DFT results

Task: estimate the r2SCAN result for PtMg23Y6 (Fm-3m, No. 225).
Answer: interband ε2 (0.5 eV) 113, interband ε2 (0.75 eV) 73, interband ε2 (1 eV) 55, interband ε2 (1.25 eV) 42, interband ε2 (1.5 eV) 24 and interband ε2 (2 eV) 19

Q: What does r2SCAN give for SnPt2Mg6 (Immm, No. 71)?
A: The interband ε2 (3 eV) is 7.6 and the interband ε2 (5 eV) is 3.7.

Task: estimate the r2SCAN result for Al4Mn5V (P4/mmm, No. 123).
Answer: interband ε2 (0.5 eV) 49, interband ε2 (0.75 eV) 26, interband ε2 (1 eV) 19, interband ε2 (1.25 eV) 20, interband ε2 (1.5 eV) 20 and interband ε2 (2 eV) 17

Task: estimate the r2SCAN result for Sc8As3PS4 (R-3m).
Answer: interband ε2 (3 eV) 7.5 and interband ε2 (5 eV) 7.6

Task: estimate the r2SCAN result for Ti5Y (P-62m, No. 189).
Answer: interband ε2 (3 eV) 16 and interband ε2 (5 eV) 6.3

Task: estimate the r2SCAN result for AlAu3Sr2 (Pmm2, No. 25).
Answer: interband ε2 (3 eV) 4.6 and interband ε2 (5 eV) 4.7

Task: estimate the r2SCAN result for Ga2Ni3Mn (P4/mmm, No. 123).
Answer: interband ε2 (0.5 eV) 82, interband ε2 (0.75 eV) 44, interband ε2 (1 eV) 31, interband ε2 (1.25 eV) 22, interband ε2 (1.5 eV) 15 and interband ε2 (2 eV) 11

Q: What does r2SCAN give for AuMg23Y6 (Fm-3m, No. 225)?
A: The interband ε2 (0.5 eV) is 109, the interband ε2 (0.75 eV) is 67, the interband ε2 (1 eV) is 54, the interband ε2 (1.25 eV) is 38, the interband ε2 (1.5 eV) is 22 and the interband ε2 (2 eV) is 19.

Q: What does r2SCAN give for γ′-Fe4N (Pm-3m)?
A: The interband ε2 (0.5 eV) is 69, the interband ε2 (0.75 eV) is 34, the interband ε2 (1 eV) is 30, the interband ε2 (1.25 eV) is 22, the interband ε2 (1.5 eV) is 20 and the interband ε2 (2 eV) is 18.

Q: What does r2SCAN give for Ga5Ir6Hf (Immm, No. 71)?
A: The interband ε2 (3 eV) is 15 and the interband ε2 (5 eV) is 10.

Task: estimate the r2SCAN+rVV10 result for Ni2AsTe2 (P6_3/mmc, No. 194).
Answer: interband ε2 (0.5 eV) 26, interband ε2 (0.75 eV) 42, interband ε2 (1 eV) 31, interband ε2 (1.25 eV) 28, interband ε2 (1.5 eV) 41 and interband ε2 (2 eV) 21

Task: estimate the r2SCAN result for Fe2RhPt3 (Cmmm).
Answer: interband ε2 (3 eV) 18 and interband ε2 (5 eV) 6.2